Formula  Space group  Functional  Result
HfZn16  Cmcm  r2SCAN  convex hull distance ΔE_hull 6 meV/atom; cohesive energy 1.83 eV/atom; DOS at E_F 0.22 per eV per atom; Sommerfeld parameter γ from the bare DOS at E_F 8.7 mJ/(mol K²); density 8.08 g/cc; formation enthalpy with spin-orbit coupling -0.074 eV/atom
monoclinic CLa₂MnMoSi₂  Cm  r2SCAN  convex hull distance ΔE_hull 27 meV/atom; cohesive energy 5.35 eV/atom; DOS at E_F 0.52 per eV per atom; Sommerfeld parameter γ from the bare DOS at E_F 8.61 mJ/(mol K²); density 5.97 g/cc
tetragonal AgPRuSr  P4/nmm  r2SCAN  convex hull distance ΔE_hull 51 meV/atom; cohesive energy 4.30 eV/atom; DOS at E_F 0.47 per eV per atom; Sommerfeld parameter γ from the bare DOS at E_F 4.44 mJ/(mol K²); density 6.24 g/cc
orthorhombic Cu₂PdSiSr  Imm2  r2SCAN  convex hull distance ΔE_hull 130 meV/atom; cohesive energy 4.02 eV/atom; DOS at E_F 0.49 per eV per atom; Sommerfeld parameter γ from the bare DOS at E_F 5.80 mJ/(mol K²); density 6.44 g/cc
Ca6As3O2  I4/mmm  r2SCAN  convex hull distance ΔE_hull 81 meV/atom; cohesive energy 4.42 eV/atom; DOS at E_F 0.43 per eV per atom; Sommerfeld parameter γ from the bare DOS at E_F 11.0 mJ/(mol K²); density 3.35 g/cc
tetragonal Cu₃La₂PdSb₄  P4̄m2  r2SCAN  convex hull distance ΔE_hull 56 meV/atom; cohesive energy 4.07 eV/atom; DOS at E_F 0.21 per eV per atom; Sommerfeld parameter γ from the bare DOS at E_F 4.9 mJ/(mol K²); density 7.96 g/cc; formation enthalpy with spin-orbit coupling -0.681 eV/atom
orthorhombic AsNi₂Sc₆  Immm  r2SCAN  convex hull distance ΔE_hull 87 meV/atom; cohesive energy 4.54 eV/atom; DOS at E_F 0.82 per eV per atom; Sommerfeld parameter γ from the bare DOS at E_F 17.28 mJ/(mol K²); density 4.35 g/cc
tetragonal Ir₂MnZr₃  P4/mmm  r2SCAN  convex hull distance ΔE_hull 119 meV/atom; cohesive energy 6.38 eV/atom; DOS at E_F 0.60 per eV per atom; Sommerfeld parameter γ from the bare DOS at E_F 8.46 mJ/(mol K²); density 10.88 g/cc; formation enthalpy with spin-orbit coupling -0.612 eV/atom